DFT results

compound & symmetry & functional & result \\
\hline
In₂USnTe₄ & No. 10 & r²SCAN+rVV10 & conventional cell volume 265.3 Å³; number of atoms in the cell 8 \\
Ba₄Zn₃Ga₅ & No. 187 & r2SCAN & unit cell volume (Z = 1) 344.3 Å³ \\
La₈Bi₃SbTe₄ & No. 166 & r²SCAN+rVV10 & unit-cell volume (hexagonal axes) 1674 Å³; number of atoms in the cell 48 \\
Zr₂CSn MAX phase & - & PET-MAD-S 1.6 (machine-learned potential) & cell volume V (8 atoms) 145.3 Å³ \\
SnPtS4 & C2/m & PBE+D3(BJ) & cell volume (12 atoms) 245.3 Å³ \\
K₂PtSiTe₄ & No. 140 & r²SCAN+rVV10 & cell volume (Z = 4) 1003 Å³ \\
A15 V₃Si & No. 223 & PBE & volume of the unit cell 103.9 Å³; number of atoms in the cell 8 \\
TaVS₂Se₂ & No. 160 & r²SCAN+D3(BJ) & unit cell volume (hexagonal axes) 354.4 Å³; number of formula units Z 3 \\
CsCl-type AlRu & - & SevenNet-0 (machine-learned potential) & unit cell volume (2 atoms) 27.19 Å³; volume per atom 13.60 Å³ \\
strontiohurlbutite (SrBe₂(PO₄)₂) & - & r2SCAN & unit cell volume 605.3 Å³; number of atoms in the cell 52 \\
ZrRuIrGa & No. 216 & r2SCAN & conventional cell volume 248.3 Å³; number of atoms in the cell 16 \\
CsRbGe₂Cl₆ & No. 6 & r2SCAN & unit cell volume (10 atoms) 327.3 Å³ \\
Bi3ScO6 & R-3 & r2SCAN & conventional cell volume (hexagonal axes, 120 atoms) 1836 Å³ \\
W₃MoSe₈ & No. 25 & PET-OMat-S+D3(BJ) (machine-learned potential) & volume of the conventional unit cell 239.2 Å³; number of atoms in the cell 12 \\
Ni₅CuGa₄ & No. 123 & r2SCAN & cell volume V 117.1 Å³; number of formula units Z 1 \\
HfZr4N5 & Immm & PBEsol & unit cell volume 234.2 Å³; number of formula units Z 2 \\
Ti2Al3C4 & P63/mmc & PBE & cell volume 195.7 Å³; number of atoms in the cell 18 \\
Al₅N₃PSb & No. 160 & PET-OMAD-S (machine-learned potential) & unit cell volume (hexagonal axes, 30 atoms) 441.3 Å³; volume per atom 14.71 Å³ \\
ScAlCl₆ & No. 146 & rev-vdW-DF2 & cell volume V (hexagonal axes, Z = 3) 576.7 Å³; volume per atom 24.03 Å³ \\
NaOH·H₂O & No. 9 & PBE0 & unit-cell volume (24 atoms) 241.2 Å³ \\
wurtzite InAs & - & SevenNet-l3i5 (machine-learned potential) & unit cell volume 118.2 Å³; number of formula units Z 2 \\
CuZn2InSe4 & I-42m & HSE06 & unit-cell volume 384.3 Å³; number of atoms in the cell 16; volume per atom 24.02 Å³ \\
Pb2PdCl6 & C2/m & r2SCAN & volume of the unit cell (18 atoms) 499.1 Å³; volume per atom 27.73 Å³ \\
BaPdRuSi₂ & No. 119 & r2SCAN & cell volume V 209.6 Å³; number of atoms in the cell 10; volume per atom 20.96 Å³ \\